Compound	Symmetry	Theory	Result
BeNiScO4	Pnma	r2SCAN+U	volume of the unit cell (28 atoms) 268.8 Å³
rhombohedral RbAgSn2Br6	No. 146	r2SCAN+rVV10	volume of the unit cell (hexagonal axes) 1037 Å³; number of formula units Z 3; volume per atom 34.56 Å³
MgHgZnTe3	P2	hybrid DFT (HSE06)	volume of the unit cell (6 atoms) 174.7 Å³; volume per atom 29.12 Å³
tetragonal La2OsO5	No. 87	DFT (PBEsol)	volume of the unit cell (32 atoms) 472.0 Å³
double perovskite Ba2InSbO6	-	DFT (r2SCAN)	volume of the unit cell 570.0 Å³; number of atoms in the cell 40; volume per atom 14.25 Å³
tetragonal MoWO6	No. 99	DFT (r2SCAN)	volume of the unit cell 112.5 Å³; number of atoms in the cell 8; volume per atom 14.07 Å³
tetragonal Fe2Co3Pt7Ni2	No. 99	DFT (PBEsol)	volume of the unit cell 182.4 Å³; number of atoms in the cell 14
orthorhombic SnSi4C3Ge2	No. 44	rev-vdW-DF2	volume of the unit cell 323.6 Å³; number of formula units Z 2
AgAlS2	P3m1	SOGGA	volume of the unit cell 70.48 Å³; number of formula units Z 1
hexagonal Mo2GeSi	No. 187	DFT (r2SCAN)	volume of the unit cell (4 atoms) 61.20 Å³
orthorhombic Ru2CuAl3	No. 65	DFT (r2SCAN)	volume of the unit cell (Z = 2) 157.3 Å³; volume per atom 13.11 Å³
Nd3BeCrS7	P63	DFT (r2SCAN)	volume of the unit cell (Z = 2) 514.6 Å³; volume per atom 21.44 Å³